Compound, Symmetry, Functional, Result
Bi2 Fe1 O6 Ru1, "R3, rhombohedral", DFT-LDA, volume of the unit cell (hexagonal axes) 349.9 Å³; number of formula units Z 3; volume per atom 11.66 Å³
O8 Pb1 Si2 Sn1, "P2/m, monoclinic", DFT (PBEsol), conventional cell volume (12 atoms) 124.2 Å³